Calculated properties

1. ScAgS$_2$ [P$\bar{3}$m1]: r2SCAN with HSE06 band edges p-type pinning level above the valence band edge 0.21 eV, n-type doping limit below the CBM 0.98 eV
2. tetragonal indium(III) sulfide: r2SCAN with HSE06 band edges (remark: only lower bounds) p-type pinning level above the valence band edge 1.07 eV, n-type doping limit below the CBM -0.45 eV
3. ScBiSr$_2$O$_6$ [P2$_1$/c]: r2SCAN with HSE06 band edges p-type pinning level above the valence band edge 1.39 eV, n-type doping limit below the CBM 1.00 eV
4. black phosphorus (P): r2SCAN+rVV10 with HSE06 band edges p-type pinning level above the valence band edge -1.47 eV, n-type doping limit below the CBM -0.95 eV
5. AuLaBaSeS$_2$ [Cmcm]: r2SCAN+rVV10 with HSE06 band edges p-type pinning level above the valence band edge 0.09 eV, n-type doping limit below the CBM 1.21 eV
6. WMoTe2Se2 [P-6m2]: r2SCAN+rVV10 with HSE06 band edges (remark: only lower bounds) p-type pinning level above the valence band edge -1.18 eV, n-type doping limit below the CBM -1.18 eV
7. double perovskite strontium zinc tungstate [P2$_1$/c]: r2SCAN with HSE06 band edges (remark: only lower bounds; The perfect crystal gains by a distortion that a defect or a carrier set off in another calculation, so it is probably unstable at 0 K, and these numbers are for the undistorted form) p-type pinning level above the valence band edge 1.75 eV, n-type doping limit below the CBM 0.51 eV
8. germanium disulfide (GeS$_2$) [I$\bar{4}$2d]: r2SCAN with HSE06 band edges p-type pinning level above the valence band edge 0.20 eV, n-type doping limit below the CBM 0.47 eV
9. tetragonal MoZnSr$_2$O$_6$: r2SCAN with HSE06 band edges (remark: only lower bounds) p-type pinning level above the valence band edge 2.11 eV, n-type doping limit below the CBM -0.30 eV
10. thallium bismuth telluride (TlBiTe$_2$) [R$\bar{3}$m]: r2SCAN+rVV10 with HSE06 band edges p-type pinning level above the valence band edge -0.22 eV, n-type doping limit below the CBM -0.02 eV